{"compound": "Pt2HfIn", "space_group": "Fm-3m", "method": "r2SCAN", "unit cell volume (16 atoms) [Å³]": 285.1}
{"compound": "CoPtO2", "space_group": "R-3m, #166", "method": "PBE", "unit cell volume (hexagonal axes, 12 atoms) [Å³]": 126.2}
{"compound": "Zn4LaCa", "space_group": "Imm2, #44", "method": "PBEsol", "unit cell volume [Å³]": 249.1, "number of atoms in the cell": 12}
{"compound": "ScLaSb", "space_group": "I4/mmm, #139", "method": "r2SCAN", "unit cell volume [Å³]": 348.1, "number of formula units Z": 4, "volume per atom [Å³]": 29.01}
{"compound": "BaNa2S2", "space_group": "P-3m1, #164", "method": "r2SCAN", "unit cell volume [Å³]": 134.8, "number of formula units Z": 1}
{"compound": "nickel monoaluminide", "space_group": "P63/mmc, #194", "method": "PBEsol", "unit cell volume [Å³]": 54.98, "number of formula units Z": 2}
{"compound": "CuPt-ordered In2AsSb", "space_group": "R3m, #160", "method": "PBEsol", "unit cell volume (hexagonal axes, 12 atoms) [Å³]": 377.0}
{"compound": "zinc fluorozirconate", "space_group": "R-3, #148", "method": "PBE", "unit cell volume (hexagonal axes) [Å³]": 399.1, "number of formula units Z": 3}
{"compound": "yttrium monoaluminate", "space_group": "Imma, #74", "method": "PBEsol", "unit cell volume (Z = 4) [Å³]": 202.4}
{"compound": "AgPt3", "space_group": "R-3m, #166", "method": "r2SCAN", "unit cell volume (hexagonal axes, 12 atoms) [Å³]": 187.8, "volume per atom [Å³]": 15.65}
{"compound": "SnSc4Se3", "space_group": "Cmmm, #65", "method": "PBEsol", "unit cell volume [Å³]": 333.9, "number of formula units Z": 2}
{"compound": "lanthanum(III) iodide", "space_group": "Pmmn, #59", "method": "r2SCAN", "unit cell volume (Z = 6) [Å³]": 1116}